Calculated properties

hexagonal GaNi₃Te₂ (space group P6₃/mmc, #194) by r²SCAN+rVV10 => volume of the unit cell (Z = 2) 216.6 Å³, volume per atom 18.05 Å³
monoclinic Cd₂S₅Zn₃ (space group Cm, #8) by r2SCAN meta-GGA => unit cell volume 436.1 Å³, number of formula units Z 2
monoclinic B₂O₇Si₂ (space group C2, #5) by r2SCAN meta-GGA => unit cell volume 277.4 Å³, number of formula units Z 2
Sr2PtCoSi2 (space group P-4m2) by r2SCAN meta-GGA => conventional cell volume (Z = 1) 143.5 Å³
orthorhombic AlAs₂LiPb (space group Pmmm, #47) by PET-OMAD-S (machine-learned potential) => unit cell volume (Z = 1) 127.4 Å³
trigonal AcLi₂NaSb₂ (space group P3̄m1, #164) by r2SCAN meta-GGA => conventional cell volume 155.9 Å³, number of formula units Z 1
tetragonal Cu₉Sn₂Y (space group P4/mbm, #127) by r2SCAN meta-GGA => conventional cell volume 347.3 Å³, number of formula units Z 2
Cu2In2Se3S (space group C2) by r2SCAN meta-GGA => unit-cell volume 378.9 Å³, number of atoms in the cell 16
monoclinic ordered Hg₀.₇₅Zn₀.₂₅Au₂O₄ (space group C2, #5) by r²SCAN+rVV10 => cell volume V (56 atoms) 710.1 Å³
FeAl (space group Pm-3m) by LAK => volume of the conventional unit cell 26.92 Å³, number of atoms in the cell 2
tetragonal Ba₂O₆SbTa (space group P4/mmm, #123) by DFT (PBE) => cell volume V 154.9 Å³, number of formula units Z 1
orthorhombic AuCaTl (space group Cmcm, #63) by r2SCAN meta-GGA => unit cell volume 306.0 Å³, number of atoms in the cell 12
monoclinic AuK₄Sn₃Tl (space group Cc, #9) by DFT (PBE) => cell volume V (Z = 4) 1356 Å³, volume per atom 37.66 Å³
tetragonal BaCaCoN₂ (space group P4/nmm, #129) by r2SCAN meta-GGA => volume of the unit cell (Z = 2) 190.0 Å³
orthorhombic BaO₆SnSrTi (space group Pmmm, #47) by r2SCAN meta-GGA => unit-cell volume 130.9 Å³, number of atoms in the cell 10
orthorhombic MoSi₄W (space group Cmmm, #65) by r2SCAN meta-GGA => unit cell volume 160.7 Å³, number of formula units Z 2